Computed values

At the r²SCAN level, Ba₃Pu₂O₇ (space group I4/mmm) shows a magnetic moment of 0.00 μB/atom.
According to r2SCAN+rVV10, ZnBeTe2 (space group Pmn21) (at 600 K) has a lattice thermal conductivity along the a axis within a single 100 nm grain of 4.7 W m⁻¹ K⁻¹, a lattice contribution to the thermal conductivity along b within one grain of size 100 nm of 3.6 W m⁻¹ K⁻¹ and a lattice contribution to the thermal conductivity along c within one grain of size 100 nm of 3.5 W m⁻¹ K⁻¹.
At the r²SCAN level, Zr₄NiIr (space group I422) shows a bulk elastic modulus of 133 GPa.
According to r2SCAN+rVV10, YScSb (space group I4/mmm) has a Drude plasma frequency of 2.81 eV, a √⟨v_F²⟩ of 3.03 ×10⁵ m/s, a ρλ of 20.3 ×10⁻¹⁶ Ω m², a lowest plasma frequency ω_p of 2.19 eV, a highest plasma frequency ω_p in any direction of 3.07 eV and a product of resistivity and electron mean free path along the most favourable axis of 16.8 ×10⁻¹⁶ Ω m².
At the r²SCAN level, Ag₂FeSiS₄ (space group Pmn2₁) shows a magnetic moment of 0.00 μB/atom.
According to HSE06 + spin-orbit coupling, Ca2ZnSb2 (space group Cmc21) has an intrinsic c-axis thermopower at 300 K of 593 μV K⁻¹, an intrinsic c-axis thermopower at 600 K of 299 μV K⁻¹ and an intrinsic c-axis thermopower at 900 K of 203 μV K⁻¹.
At the DFT-LDA level, TiSi2-type RuAl₂ shows a lowest ω_opt(Γ) (< 0 if imaginary) of 135.5 cm^-1.
According to r²SCAN, sodium niobate (NaNbO₃) (space group Pna2₁) (at T = 300 K) has a lattice thermal conductivity along the a axis within a single 100 nm grain of 2.9 W m⁻¹ K⁻¹, a lattice contribution to the thermal conductivity along b within one grain of size 100 nm of 2.9 W m⁻¹ K⁻¹ and a lattice contribution to the thermal conductivity along c within one grain of size 100 nm of 1.8 W m⁻¹ K⁻¹.
At the HSE level, the (101̄0) surface plane of Zr₃Ti₃Ge₂Si (space group P6̄2m) (18.2 Å slab) shows a calculated electronic band gap of 0.00 eV.
At the r2SCAN+U+rVV10 level, Tl2MoBr6 (space group I4/m) shows a C16 of -2.4 GPa.
At the rVV10 level, Ge₆SSeTe₄ (space group P3m1) shows a calculated largest E_g near the Fermi energy of 0.513 eV and a calculated ε(lowest unoccupied) − ε(highest occupied) of 0.513 eV.
According to r²SCAN, ordered PbGe₀.₂Sn₀.₈ (space group I4̄m2) (under an applied pressure of 4 GPa) has a calculated electronic band gap of 0.00 eV.